DFT results

K6Ni5Mn6O21(O2) [P1, No. 1] was studied in r2SCAN+U, where its density equals 4.01 g/cm³.

3R-CuRhO2 was studied in PBE, where its lowest optical phonon at the zone centre (negative if imaginary) equals 123.9 cm⁻¹.

Within PBE+D3(BJ), a two-dimensional crystal of tungsten(IV) selenide (double layer, interlayer rotation 180°, Se–Se eclipsed across the interface) is found to have a binding energy of the two layers of 0.384 J/m².

MgGa2As2S4 [P-3m1, No. 164] was studied in optB86b-vdW, where its density equals 3.71 g/cm³ and its energy above competing phases equals 20 meV/atom.

Within r2SCAN+rVV10, technetium(IV) chloride [Fdd2, No. 43] is found to have a formation energy of -1.01 eV/atom.

Be2Al2SnO7 [R32, No. 155] was studied in r2SCAN+rVV10, where its volume equals 12.3 Å³/atom.

Within PBEsol, HfAg [P4/nmm, No. 129] is found to have a formation energy of -0.15 eV/atom.

hexagonal rhenium diboride [P63/mmc, No. 194] was studied in PBEsol, where its phonon-limited resistivity at 300 K equals 5.8 μΩ cm.

Within r2SCAN, TaFeGe [Amm2, No. 38] is found to have a density of 11.85 g/cm³, an energy above competing phases of 10 meV/atom, a cohesive energy of 5.76 eV/atom and a states at Fermi level of 0.50 per eV per atom.

Within r2SCAN, PtTe [R-3m, No. 166] is found to have a density of 11.34 g/cm³, a cohesive energy of 4.36 eV/atom and a states at Fermi level of 0.448 per eV per atom.

Tl2CuScCl6 [Fm-3m, No. 225] was studied in r2SCAN, averaged at 300 K, where its mean hole mass equals 2.309 mₑ.

Within r2SCAN, LuZr2N2 [P-3m1, No. 164] is found to have a density of 8.50 g/cm³, an energy above competing phases of 124 meV/atom, a cohesive energy of 6.59 eV/atom and a states at Fermi level of 0.60 per eV per atom.